Calculated properties

ScCo2C (space group P6_222), -1.2% uniaxial deformation along [1-100] | SevenNet-0 (machine-learned potential) | average volume per atom: 11.5 Å^3/atom
SrAu2Al2 (space group I4/mmm) | r²SCAN | average volume per atom: 21.5 Å^3/atom